monoclinic WO2 by r2SCAN+U → electric field gradient (EFG) Vzz at tungsten nuclei -22.2 ×10²¹ V/m², EFG asymmetry parameter η at the W site 0.77
ZnMg2Te3 (Cc), V_Mg center, under growth conditions most conducive to the defect, on the 4a site at (0, 0.08, 0) by r2SCAN+rVV10 with HSE06 band edges → formation energy (charge +2, Fermi level at VBM) 1.57 eV, formation energy (charge -1, Fermi level at VBM) 2.62 eV, formation energy (charge -2, Fermi level at VBM) 3.97 eV